Calculated properties

EuMn2O8 [P-3m1] was studied in r2SCAN+rVV10, where its computed band gap of the insulating spin channel equals 2.10 eV.
Within r2SCAN+U, Mn5(PO4)2(P2O7)2 [P21/c] is found to have a computed band gap of the insulating spin channel of 4.34 eV.